Calculated properties

We ran r²SCAN on tetragonal Al$_2$BaIn$_2$ (space group I4/mmm, #139) and found that its unscreened plasma energy of free electrons is 4.07 eV, its least unscreened plasma energy over polarisations is 2.44 eV, its lowest plasmon is 11.09 eV, its sunlight absorbed by an opaque piece is 38 %, its daylight through a 10 nm film is 15 % and its width of hyperbolic range is 0.08 eV.
We ran r²SCAN on hexagonal Al$_3$BNb$_5$ (space group P6$_3$/mcm, #193) and found that its unscreened plasma energy of free electrons is 2.89 eV, its least unscreened plasma energy over polarisations is 2.63 eV, its lowest plasmon is 18.82 eV, its plasmonic quality −ε1/ε2 at 633 nm is 0.02, its sunlight absorbed by an opaque piece is 42 % and its daylight through a 10 nm film is 20 %.
When NH4AgCl3 (space group P-4m2) is calculated with r²SCAN, the unscreened plasma energy of free electrons is 3.30 eV, the least unscreened plasma energy over polarisations is 3.25 eV, the lowest plasmon is 2.27 eV, the width of clear window above plasmon is 3.35 eV, the plasmonic quality −ε1/ε2 at 633 nm is 0.71 and the sunlight absorbed by an opaque piece is 54 %.
We ran r²SCAN on orthorhombic Ge$_3$MoV$_{12}$ (space group Pmmm, #47) and found that its unscreened plasma energy of free electrons is 2.23 eV, its least unscreened plasma energy over polarisations is 2.09 eV, its lowest plasmon is 21.26 eV, its plasmonic quality −ε1/ε2 at 633 nm is 0.13, its sunlight absorbed by an opaque piece is 35 % and its daylight through a 10 nm film is 16 %.
We ran r²SCAN on rhombohedral AlCaCuPd (space group R3m, #160) and found that its unscreened plasma energy of free electrons is 6.47 eV, its least unscreened plasma energy over polarisations is 4.08 eV, its lowest plasmon is 7.18 eV, its plasmonic quality −ε1/ε2 at 633 nm is 2.1 and its sunlight absorbed by an opaque piece is 28 %.
When Rh2CuB (space group Cmcm) is calculated with r²SCAN, the unscreened plasma energy of free electrons is 4.64 eV, the least unscreened plasma energy over polarisations is 3.45 eV, the lowest plasmon is 22.92 eV, the sunlight absorbed by an opaque piece is 40 %, the daylight through a 10 nm film is 19 % and the width of hyperbolic range is 0.00 eV.
We ran r²SCAN on ZrRhPt6 (space group P4/mmm) and found that its unscreened plasma energy of free electrons is 4.53 eV, its least unscreened plasma energy over polarisations is 4.28 eV, its sunlight absorbed by an opaque piece is 35 %, its daylight through a 10 nm film is 12 %, its width of hyperbolic range is 0.00 eV and its mean interband ε2 from 800 to 2500 nm is 52.
When tetragonal NbW$_2$ (space group I4/mmm, #139) is calculated with r²SCAN, the unscreened plasma energy of free electrons is 6.87 eV, the least unscreened plasma energy over polarisations is 6.43 eV, the lowest plasmon is 15.02 eV, the plasmonic quality −ε1/ε2 at 633 nm is 0.10, the sunlight absorbed by an opaque piece is 36 % and the daylight through a 10 nm film is 20 %.
When tetragonal Au$_2$LaZn$_4$ (space group P4$_2$/mnm, #136) is calculated with r²SCAN, the unscreened plasma energy of free electrons is 4.07 eV, the least unscreened plasma energy over polarisations is 3.77 eV, the lowest plasmon is 11.79 eV, the plasmonic quality −ε1/ε2 at 633 nm is 0.37, the sunlight absorbed by an opaque piece is 33 % and the daylight through a 10 nm film is 19 %.
We ran r²SCAN on monoclinic Pd$_2$PtY$_3$ (space group P2$_1$/m, #11) and found that its unscreened plasma energy of free electrons is 3.41 eV, its least unscreened plasma energy over polarisations is 2.77 eV, its lowest plasmon is 11.54 eV, its plasmonic quality −ε1/ε2 at 633 nm is 0.10, its sunlight absorbed by an opaque piece is 44 % and its daylight through a 10 nm film is 33 %.
When TiV2Mo (space group P4/mmm) is calculated with r²SCAN, the unscreened plasma energy of free electrons is 5.00 eV, the lowest plasmon is 10.52 eV, the plasmonic quality −ε1/ε2 at 633 nm is 0.03, the sunlight absorbed by an opaque piece is 37 %, the daylight through a 10 nm film is 18 % and the mean interband ε2 from 800 to 2500 nm is 47.
When Ta2CSe2 (space group R-3m) is calculated with r2SCAN+rVV10, the unscreened plasma energy of free electrons is 3.29 eV, the least unscreened plasma energy over polarisations is 1.11 eV, the lowest plasmon is 21.93 eV, the sunlight absorbed by an opaque piece is 52 %, the daylight through a 10 nm film is 48 % and the width of hyperbolic range is 0.23 eV.
We ran r²SCAN on cubic Ag$_3$Sn (space group Fm$\bar{3}$m, #225) and found that its unscreened plasma energy of free electrons is 6.66 eV, its lowest plasmon is 10.73 eV, its plasmonic quality −ε1/ε2 at 633 nm is 0.20, its sunlight absorbed by an opaque piece is 33 %, its daylight through a 10 nm film is 17 % and its mean interband ε2 from 800 to 2500 nm is 21.
When cubic Mn$_4$NbW (space group F$\bar{4}$3m, #216) is calculated with r²SCAN, the unscreened plasma energy of free electrons is 1.70 eV, the lowest plasmon is 19.58 eV, the sunlight absorbed by an opaque piece is 40 %, the daylight through a 10 nm film is 16 % and the mean interband ε2 from 800 to 2500 nm is 48.
We ran r²SCAN on orthorhombic TiZnZr$_4$ (space group Cmmm, #65) and found that its unscreened plasma energy of free electrons is 3.24 eV, its least unscreened plasma energy over polarisations is 3.18 eV, its lowest plasmon is 15.81 eV, its plasmonic quality −ε1/ε2 at 633 nm is 0.10, its sunlight absorbed by an opaque piece is 39 % and its daylight through a 10 nm film is 18 %.
When trigonal Al$_2$CaSn$_2$ (space group P$\bar{3}$m1, #164) is calculated with r²SCAN, the unscreened plasma energy of free electrons is 2.08 eV, the least unscreened plasma energy over polarisations is 1.52 eV, the lowest plasmon is 13.23 eV, the sunlight absorbed by an opaque piece is 53 %, the daylight through a 10 nm film is 16 % and the width of hyperbolic range is 0.00 eV.
When cubic InRh$_4$Te$_8$ (space group F$\bar{4}$3m, #216) is calculated with r2SCAN+rVV10, the unscreened plasma energy of free electrons is 1.49 eV, the lowest plasmon is 17.49 eV, the sunlight absorbed by an opaque piece is 55 %, the daylight through a 10 nm film is 30 % and the mean interband ε2 from 800 to 2500 nm is 18.
We ran r²SCAN on tetragonal YZr$_8$ (space group I4/mmm, #139) and found that its unscreened plasma energy of free electrons is 4.50 eV, its least unscreened plasma energy over polarisations is 4.28 eV, its lowest plasmon is 7.94 eV, its plasmonic quality −ε1/ε2 at 633 nm is 0.34, its sunlight absorbed by an opaque piece is 36 % and its daylight through a 10 nm film is 26 %.
We ran r²SCAN on orthorhombic Co$_2$LaSi (space group Cmcm, #63) and found that its unscreened plasma energy of free electrons is 3.02 eV, its least unscreened plasma energy over polarisations is 2.25 eV, its lowest plasmon is 14.05 eV, its plasmonic quality −ε1/ε2 at 633 nm is 0.07, its sunlight absorbed by an opaque piece is 45 % and its daylight through a 10 nm film is 24 %.
When Sc4InSbN2 (space group P-6m2) is calculated with r²SCAN, the unscreened plasma energy of free electrons is 3.88 eV, the least unscreened plasma energy over polarisations is 1.90 eV, the lowest plasmon is 13.55 eV, the plasmonic quality −ε1/ε2 at 633 nm is 0.60 and the sunlight absorbed by an opaque piece is 42 %.
When Sr2BiZrO6 (space group P21/c) is calculated with r²SCAN, the unscreened plasma energy of free electrons is 2.31 eV, the lowest plasmon is 1.01 eV, the interband onset is 2.11 eV, the width of clear window above plasmon is 1.10 eV, the sunlight absorbed by an opaque piece is 79 % and the daylight through a 10 nm film is 70 %.
We ran r²SCAN on tetragonal FeRh$_5$Ti$_4$ (space group P4/mmm, #123) and found that its unscreened plasma energy of free electrons is 4.38 eV, its least unscreened plasma energy over polarisations is 2.39 eV, its lowest plasmon is 10.83 eV, its sunlight absorbed by an opaque piece is 44 %, its daylight through a 10 nm film is 22 % and its width of hyperbolic range is 0.00 eV.
When Sc3PtSi3 (space group C2/m) is calculated with r²SCAN, the unscreened plasma energy of free electrons is 2.60 eV, the least unscreened plasma energy over polarisations is 2.33 eV, the lowest plasmon is 16.60 eV, the sunlight absorbed by an opaque piece is 49 %, the daylight through a 10 nm film is 29 % and the width of hyperbolic range is 0.00 eV.
We ran r²SCAN on monoclinic Au$_6$Ge$_2$Mg (space group C2/m, #12) and found that its unscreened plasma energy of free electrons is 5.75 eV, its least unscreened plasma energy over polarisations is 5.54 eV, its lowest plasmon is 10.85 eV, its plasmonic quality −ε1/ε2 at 633 nm is 0.63, its sunlight absorbed by an opaque piece is 30 % and its daylight through a 10 nm film is 24 %.
We ran r²SCAN on orthorhombic AgHfSc (space group Cmcm, #63) and found that its unscreened plasma energy of free electrons is 3.24 eV, its least unscreened plasma energy over polarisations is 2.31 eV, its lowest plasmon is 12.27 eV, its sunlight absorbed by an opaque piece is 42 %, its daylight through a 10 nm film is 26 % and its width of hyperbolic range is 0.00 eV.
We ran r²SCAN on orthorhombic AsAu$_5$Sr$_6$ (space group Immm, #71) and found that its unscreened plasma energy of free electrons is 3.21 eV, its least unscreened plasma energy over polarisations is 2.61 eV, its lowest plasmon is 9.73 eV, its plasmonic quality −ε1/ε2 at 633 nm is 0.28, its sunlight absorbed by an opaque piece is 47 % and its daylight through a 10 nm film is 44 %.
When orthorhombic AlGaNbTi (space group Pmmm, #47) is calculated with r²SCAN, the unscreened plasma energy of free electrons is 5.25 eV, the least unscreened plasma energy over polarisations is 5.03 eV, the lowest plasmon is 17.68 eV, the plasmonic quality −ε1/ε2 at 633 nm is 0.13, the sunlight absorbed by an opaque piece is 41 % and the daylight through a 10 nm film is 31 %.
We ran r²SCAN on BaNi5InP2 (space group P4/mmm) and found that its unscreened plasma energy of free electrons is 4.17 eV, its least unscreened plasma energy over polarisations is 2.53 eV, its lowest plasmon is 13.19 eV, its plasmonic quality −ε1/ε2 at 633 nm is 0.24, its sunlight absorbed by an opaque piece is 44 % and its daylight through a 10 nm film is 37 %.
We ran r²SCAN on monoclinic Ge$_2$PS$_3$Sc$_6$ (space group C2/m, #12) and found that its unscreened plasma energy of free electrons is 3.42 eV, its least unscreened plasma energy over polarisations is 3.27 eV, its lowest plasmon is 17.99 eV, its sunlight absorbed by an opaque piece is 58 %, its daylight through a 10 nm film is 36 % and its width of hyperbolic range is 0.00 eV.
We ran r²SCAN on orthorhombic AgGa$_6$Mg (space group Cmmm, #65) and found that its unscreened plasma energy of free electrons is 8.70 eV, its least unscreened plasma energy over polarisations is 8.51 eV, its lowest plasmon is 13.03 eV, its plasmonic quality −ε1/ε2 at 633 nm is 2.4, its sunlight absorbed by an opaque piece is 11 % and its daylight through a 10 nm film is 12 %.
We ran r²SCAN on orthorhombic Sn$_5$Y (space group Pmmn, #59) and found that its unscreened plasma energy of free electrons is 4.84 eV, its least unscreened plasma energy over polarisations is 4.05 eV, its lowest plasmon is 13.79 eV, its plasmonic quality −ε1/ε2 at 633 nm is 0.57, its sunlight absorbed by an opaque piece is 25 % and its daylight through a 10 nm film is 10 %.
We ran r²SCAN on orthorhombic Co$_3$NbTi$_4$ (space group Pmmm, #47) and found that its unscreened plasma energy of free electrons is 4.29 eV, its least unscreened plasma energy over polarisations is 3.65 eV, its lowest plasmon is 15.21 eV, its sunlight absorbed by an opaque piece is 40 %, its daylight through a 10 nm film is 16 % and its width of hyperbolic range is 0.00 eV.